formula  space group  system  functional  remark  result  measured
Ag2Ca3Sr4  #12  -  DFT-r2SCAN  -  electrons per atom (filled shells, Ag 4d) 9.9; band centre from the Fermi level (filled shells, Ag 4d) -5.10 eV  -
AlZn4Hf5  #123  -  DFT-r2SCAN  -  states at the Fermi level per eV per atom of its element (Hf 5d) 0.59; states at the Fermi level per eV per atom of its element (Zn 3d) 0.010; states at the Fermi level per eV per atom of its element (Al 3p) 0.090  -
HfLi2Cl6  #163  -  r²SCAN+rVV10  -  electrons per atom (filled shells, Hf 5d) 2.4; electrons per atom (filled shells, Cl 3p) 5.5; band centre from the valence band top (filled shells, Cl 3p) -1.46 eV  -
GaPtAgO4  #74  -  DFT-r2SCAN  -  mean electron mass 0.56 electron masses  -
LiMnV(PO4)3  P-1  -  r²SCAN+U  -  quadrupole coupling size (Mn) 47.0 MHz; highest NQR line (Mn) 14.0 MHz; field gradient Vzz (V) -2.96 ×10²¹ V/m²; field gradient's asymmetry (V) 0.72; quadrupole coupling size (V) 3.72 MHz; highest NQR line (V) 0.753 MHz  -
Nb3N  P21/m  -  DFT-r2SCAN  -  shear modulus 45.7 GPa; Young's modulus 128 GPa  -
crystalline MoW on amorphous Al2O3 with 7 O/nm² between them  -  -  r²SCAN with HSE06 band edges  a learned potential made the glass; doubtful  hole barrier 3.265 eV  -
Mg6Ni2Ag  P-3m1  -  DFT-PBEsol  -  energy of formation -0.1 eV per atom  -
Cu2SiSe4  #121  -  DFT-r2SCAN  metallic, and in good metals electrons carry most of the heat  bulk over shear modulus 3.20; longitudinal sound speed 3.40 km/s; transverse sound speed 1.59 km/s; mean sound speed 1.79 km/s; Debye temperature 190 K; minimum lattice thermal conductivity 0.47 W/(m K)  -
AlCr2B2 MAB phase  -  (100) surface, d_slab = 7.3 Å  DFT-PBEsol  -  net moment 0.3 μB per atom  -
BiPO4  Cmcm  -  DFT-HSE06  -  onset of strong absorption (10 per μm) 5.109 eV; reflectance at 589 nm 10.06 %; refractive index at 589 nm 1.929; extinction coefficient at 589 nm 0.000; refractive index at 193 nm 2.149; extinction coefficient at 193 nm 0.725  -
ZnO  -  +2.4% (10-10) biaxial strain  DFT-HSE06  -  lattice constant c 5.349 Å; density 5.532 g/cm³; mean distance to the nearest neighbour 1.989 Å; shortest distance from Zn to its first shell of neighbours 1.989 Å; longest distance from Zn to its first shell of neighbours 2.006 Å; strain normal to the (10-10) plane -2.479 %  unstrained ZnO (P63mc): a = 3.25, c = 5.206 Å; unstrained ZnO (hexagonal (6mm), P63mc): density 5.68 g/cm³ (single crystal)
Ag2NOF7  #1  -  the Bethe-Salpeter equation for an X-ray absorption spectrum (on r²SCAN's bands)  -  cross-section at the first peak of the O K edge by the Bethe-Salpeter equation 8.81 Mb  -
In4Se3  Pnnm  -  r²SCAN+rVV10  -  energy of formation -0.6 eV per atom  -
Sc2Ba2O5  #123  under 3 GPa pressure  DFT-r2SCAN  -  calculated band gap 1.9 eV  -
PbMgSSe  #187  -  DFT-PBEsol  without LO-TO splitting  top optical phonon 347 cm⁻¹  -